DFT results

AgInSn in Cm, no. 8 / r2SCAN / interband ε2 (3 eV): 11 / interband ε2 (5 eV): 2.9
Mg2Ag9Sn in P4/mmm, no. 123 / r2SCAN / interband ε2 (0.5 eV): 130 / interband ε2 (0.75 eV): 54 / interband ε2 (1 eV): 23 / interband ε2 (1.25 eV): 17 / interband ε2 (1.5 eV): 11 / interband ε2 (2 eV): 6.6
Pd7InGe2 in I4/mmm, no. 139 / r2SCAN / interband ε2 (0.5 eV): 96 / interband ε2 (0.75 eV): 38 / interband ε2 (1 eV): 28 / interband ε2 (1.25 eV): 28 / interband ε2 (1.5 eV): 30 / interband ε2 (2 eV): 18
Sr2SiN2 in Cmce, no. 64 / r2SCAN / interband ε2 (3 eV): 3.1 / interband ε2 (5 eV): 4.4